Computed values

formula  space group  system  theory  remark  result  measured
CaZrO3  R3c  at 300 K  r2SCAN  -  lattice thermal conductivity (a) 8.9 W/(m K); lattice thermal conductivity (b) 8.9 W/(m K); lattice thermal conductivity (c) 8.4 W/(m K)  CaZrO3 (Pnma): thermal conductivity = 4.6 W/(m K) (commercial dielectric ceramic grade)
AuAlSe2  P42/m, No. 84  -  r²SCAN+rVV10  -  electron mass (in the ab plane) 0.56 m_e; electron mass (along c) 0.91 m_e  -
SrRhBi  P21/c  -  r²SCAN+rVV10  -  field gradient Vzz (Sr) 4.36 ×10²¹ V/m²; field gradient's asymmetry (Sr) 0.86; quadrupole coupling size (Sr) 32.2 MHz; highest NQR line (Sr) 5.03 MHz; field gradient Vzz (Rh) -6.48 ×10²¹ V/m²; field gradient's asymmetry (Rh) 0.84  -
Ti2VPdN  P4/mmm, No. 123  -  r2SCAN  -  computed band gap 0.0 eV  -
CsLiSO4  F-43m  -  r2SCAN  -  lowest optical phonon at the zone centre (negative if imaginary) 66.63 cm⁻¹; mean electronic relative permittivity 2.266; long-wavelength refractive index (mean over directions) 1.505; birefringence (extraordinary less ordinary index) 0.000  -
BaSn3  P63/mmc, No. 194  -  r2SCAN  -  density 6.34 g/cm³; energy above competing phases 28 meV/atom; cohesive energy 3.45 eV/atom; states at Fermi level 0.40 per eV per atom  -
AgNiF5  C2/c, No. 15  -  r²SCAN+U  -  field gradient Vzz (Ag) -21.4 ×10²¹ V/m²; field gradient's asymmetry (Ag) 0.17; field gradient Vzz (Ni) -4.41 ×10²¹ V/m²; field gradient's asymmetry (Ni) 0.19; quadrupole coupling size (Ni) 17.3 MHz; highest NQR line (Ni) 8.70 MHz  -
C8H14N4O4S2Zn  C2/c, No. 15  -  r²SCAN+rVV10  -  shear modulus 8.3 GPa; Young's modulus 21.2 GPa; Poisson ratio 0.28; density 1.70 g/cm³; hydrostatic bulk modulus 13.1 GPa; universal anisotropy index 3.8  -
Na2AgSb  Cmcm  -  HSE06  -  computed band gap 1.1 eV  -
chalcopyrite-type silver iron disulfide  -  (100) surface  the study of adsorption in HSE06 (starting from r²SCAN's structures)  -  adsorption energy of CO by HSE06 0.06 eV  -
YNi2Zn4  P42/mnm  (001) surface, 8.0 Å film  PBEsol  -  density of states within about 0.2 eV of the Fermi level 0.538 states/eV per atom  -
ordered Mg0.8Zn0.2O  Immm, No. 71  -  PET-OMat-S (machine-learned potential)  -  volume 10 Å³/atom  -
ordered Sr0.5Ca0.5Si2  P-3m1, No. 164  -  r2SCAN  -  width of hyperbolic range 0.00 eV; mean interband ε2 from 800 to 2500 nm 4.1  -
C22H20Br2N4O6S2  P-1, No. 2  -  r²SCAN + spin-orbit coupling  -  valence spin splitting 0.00 meV; valence spin splitting coefficient α 0.00 eV Å; conduction spin splitting 0.00 meV; conduction spin splitting coefficient α 0.00 eV Å  -
EuPb2Bi  P4/mmm, No. 123  -  r²SCAN+rVV10  -  sizes of spin moments (with spin-orbit coupling, Eu) 6.85 μB  -
VFeCoPt  Pmmm, No. 47  -  LDA  doubtful: it includes the strain energy of another functional's geometry  formation energy -0.3 eV/atom  -